AgInSe2O8 (C2/m)
functional: r2SCAN with spin–orbit coupling
remark: The undoped crystal's own electrons and holes change the coefficient by 10 μV/K or more up to 10¹⁸ per cm³ at 900 K, and the second set's often at heavier doping and lower temperature too. Those values hang on the gap, and on giving electrons and holes the same relaxation time. r2SCAN usually makes a gap too narrow. HSE06 gives these bands a gap of 2.76 eV; The holes are so heavy that they may hop rather than move in bands, which the calculation assumes
undoped Seebeck coefficient at 900 K in the density-of-states scattering model: -763 μV/K

MgSb2Te4 (C2/m)
functional: r2SCAN+rVV10
E_above_hull: 52 meV per atom
cohesive energy of the solid: 2.82 eV atom⁻¹
ρ_calc: 5.80 g/cc
spin-orbit-corrected formation energy per atom: -0.324 eV atom⁻¹

L12 Ni3Ge (Pm-3m), double counting: fixed, bands: pbesol, kelvin: 600
functional: PBEsol+DMFT at 600 K with a fixed double counting, paramagnetic
DMFT gap in the paramagnetic phase: 0.0 eV
DMFT mass enhancement: 1.55
DMFT-calculated electronic heat capacity coefficient per f.u.: 7.8 mJ/(mol K²)
maximum persistent local moment μ_loc (one Cartesian component, paramagnetic DMFT): 0.08 μB
largest instantaneous local magnetic moment along one axis from DMFT: 1.00 μB

YSF (R-3m), at 300 K
functional: r²SCAN
ω at 50% κph accumulation (100 nm grains): 79 cm^-1
ω at 90% κph accumulation (100 nm grains): 189 cm^-1

W2CoLi2O8 (P-1), at 300 K
functional: r2SCAN+U
third-order anharmonic force in classically sampled thermal configurations as a percent of the harmonic force: 15
4ph percentage of the scattering rate of heat-carrying modes: 7
coherences' conductivity κC as a percentage of total lattice thermal conductivity: 7

CrAg3F6 (R-3c)
functional: r2SCAN+U
μ_Cr: 2.42 μB

WVNbTa (F-43m)
functional: r²SCAN
intraband plasma frequency: 4.94 eV
rms band velocity at the Fermi level: 4.30 ×10⁵ m/s
ρ·λ: 9.78 ×10⁻¹⁶ Ω m²

HgS2 (C2/c)
functional: r²SCAN
shear modulus: 7 GPa
elastic modulus: 18 GPa

ZrSnS4 (P3m1), 1 + 1 superlattice
functional: HSE06+D3(BJ)
calculated band gap: 1.87 eV

Co3Fe2Mn2 (I4/mmm)
functional: MEAM (force field)
lowest zone-center optical phonon frequency (negative if imaginary): 119.0 cm^-1

K2NiF4-type CoLaSrO4 (I4mm)
functional: r2SCAN with spin–orbit coupling
valence-band spin-splitting energy: 11 meV
spin-splitting energy ΔE (CB): 0.00 meV

ZnRh4La2Ge3 (P-4m2)
functional: r²SCAN
formation energy: -0.90 eV atom⁻¹

Ba4SbPO (I4mm)
functional: r2SCAN+rVV10 shifted to the HSE06 gap
calculated excess of the optical onset over the energy gap: 0.03 eV
photon energy hν at the 10 per micron onset of direct absorption: 2.24 eV
direct optical absorption coefficient α at λ = 589 nm: 7.6 per μm
limiting efficiency of a 0.5-micrometre-thick solar cell based on the direct absorption spectrum: 31.6 %

piemontite (Ca2MnAl2Si3O13H), (001) face, terminated by H (out of O2H) over O, O (out of CaO) and 2 Al, from the bulk band edges
functional: HSE
surface electron affinity: 3.62 eV

AlIn5Ca (P4/mmm)
functional: r²SCAN
intraband plasma frequency: 6.55 eV
rms band velocity at the Fermi level: 11.1 ×10⁵ m/s
ρ·λ: 13.4 ×10⁻¹⁶ Ω m²
lowest Drude plasma frequency: 6.45 eV
ħω_p (max): 6.60 eV
figure of merit ρλ along the optimal transport axis: 13.2 ×10⁻¹⁶ Ω m²

MnK2H9 (P-62m)
functional: r²SCAN
compression modulus: 21 GPa

Nb2C (niobium subcarbide) (P-3m1), at 600 K
functional: r²SCAN
remark: metallic, and in good metals electrons carry most of the heat; by r2SCAN, their part is 32 W/(m K) at 300 K; the lattice part leaves out scattering by electrons, so may be too high
phonon thermal conductivity (κph): 67 W m-1 K-1
isotope-pure lattice thermal conductivity (LTC): 67 W m-1 K-1
κph with boundary scattering for 100 nm grains: 37 W m-1 K-1
phonon thermal diffusivity Dph: 24 mm²/s
ρc_v: 2.74 MJ/(m³ K)
anharmonic phonon linewidth as a percentage of phonon frequency (weighted by heat capacity): 0.31

TiZr4Hf3N8 (R-3m)
functional: r²SCAN
reflectivity at 450 nm: 73 %
reflectivity at 550 nm: 87 %
reflectivity at 633 nm: 89 %
reflectivity at 650 nm: 89 %

Pm-3m LiTl(110) on R-3c RhF3(01-12)
functional: r2SCAN+rVV10
shortest interatomic distance across the interface: 1.77 angstrom
interface dipole potential: -4.13 eV

CuNiY2 (Amm2)
functional: r²SCAN
shear modulus: 23.9 GPa
elastic modulus: 64.8 GPa
Poisson's ratio σ: 0.36
ρ_calc: 6.00 g/cc
B: 75.4 GPa
universal anisotropy index A^U: 0.33

AlCd2LiSe4 (I-4)
functional: HSE
Debye temperature from elastic constants: 225.4 K

IrRhMg2O6 (R3), at 300 K
functional: r²SCAN
third-order anharmonic force in classically sampled thermal configurations as a percent of the harmonic force: 14
4ph percentage of the scattering rate of heat-carrying modes: 5
coherences' conductivity κC as a percentage of total lattice thermal conductivity: 2

InFe2Th2 (Cmmm)
functional: r²SCAN
shear modulus: 30 GPa
elastic modulus: 80 GPa

N2O4 (nitrogen tetroxide) (P21/c)
functional: r2SCAN+rVV10
compression modulus: 13 GPa
experimental value: N2O4 (ionic nitrosonium nitrate, orthorhombic, Pna21): bulk modulus 45.2 GPa (298 K, Birch-Murnaghan fit, extrapolated to zero pressure, X-ray diffraction compression)

H5As3O10 (triarsenic acid) (P-1)
functional: r2SCAN+rVV10
elastic tensor component C11: 108 GPa
elastic tensor component C12: 3.5 GPa
elastic tensor component C13: 26.5 GPa
elastic tensor component C22: 68.7 GPa
elastic tensor component C23: 17.3 GPa
elastic tensor component C33: 49.8 GPa

Ag6Y5La (Cmmm)
functional: r²SCAN
reflectance dip wavelength: 510 nm
dip reflectivity R_dip: 35 %

MgYScHfO6 (R3), -1.2% biaxial strain in the (0001) plane
functional: GGA-PBEsol
average volume per atom: 11.9 Å^3/atom

MoSc2Na2O6 (C2/m)
functional: r2SCAN+U
DOS effective mass md* of the conduction band: 2.1 mₑ
effective density of states in the conduction band at 300 K: 7.9e+19 per cm³
E(next same-spin CB) − E(lowest CB): 2.16 eV
exchange splitting between the conduction band minima of the two spin channels: 0.84 eV
effective mass (holes): 2.8 mₑ
mdh*: 1.7 mₑ

Y2MnCo2 (Immm)
functional: r²SCAN
MFA critical temperature Tc: 735 K

FeSbSe (P21/c), I(Se), in the growth that favours it most
functional: r2SCAN with HSE06 band edges
E_form (EF at midgap): 1.89 eV

NbTi2Zr2N5 (R3m), neutral Nb(Ti) (site 2 of 2), 40-atom cell, from the pure elements
functional: GGA-PBEsol
remark: doubtful: the cell isn't fully relaxed
energy of formation: 1.24 eV

Mg4VO5 (C2/m), temperature: 300, mass of: V, mass: 24.3
functional: Boltzmann equation in the hybrid HSE06, with V's mass set to 24.3
remark: without scattering by spins
lattice thermal conductivity along the b axis at 300 K from the Boltzmann transport equation in HSE06 with the atomic mass of one element changed: 37.33 W m-1 K-1
lattice thermal conductivity along the c axis at 300 K (BTE, HSE06) with the atomic mass of one element altered: 30.55 W m-1 K-1